## cubic Fe3 Ga1 N1 (Pm-3m)
PET-OMat-S (machine-learned potential) results
cell volume (Z = 1): 51.34 Å³

## TlCl (Pm-3m)
PBEsol results
conventional cell volume: 53.21 Å³
number of formula units Z: 1

## YRhZn3Cd (R3m)
r2SCAN results
cell volume V (hexagonal axes): 301.8 Å³
number of formula units Z: 3
volume per atom: 16.76 Å³

## monoclinic Ag1 Au1 Se1 (C2/m)
r2SCAN results
volume of the unit cell (12 atoms): 275.9 Å³

## tetragonal Ag1 Ca2 Ni3 Sb4 (P-4m2)
r2SCAN results
volume of the unit cell: 208.8 Å³
number of atoms in the cell: 10

## orthorhombic Au2 Cs2 Ge1 S4 (Fddd)
r2SCAN+rVV10 results
volume of the unit cell (Z = 8): 2061 Å³
volume per atom: 28.62 Å³

## tetragonal P3 Sc1 Y2 (I4/mmm)
r2SCAN results
cell volume V: 259.9 Å³
number of formula units Z: 2

## trigonal ordered InAs0.25Sb0.75 (P3m1)
PBE+D3(BJ) results
unit cell volume (8 atoms): 269.7 Å³
volume per atom: 33.71 Å³

## tetragonal Nb3 Se2 (I4/mmm)
rev-vdW-DF2 results
cell volume V (10 atoms): 194.8 Å³
volume per atom: 19.48 Å³

## orthorhombic Nb3 Re1 Sn4 W4 (Amm2)
PBEsol results
unit cell volume: 457.3 Å³
number of formula units Z: 2
volume per atom: 19.05 Å³

## CaMnO3 (Pnma)
r2SCAN results
unit-cell volume: 204.8 Å³
number of formula units Z: 4

## ilmenite CdTiO3
LDA results
conventional cell volume (hexagonal axes, 30 atoms): 340.7 Å³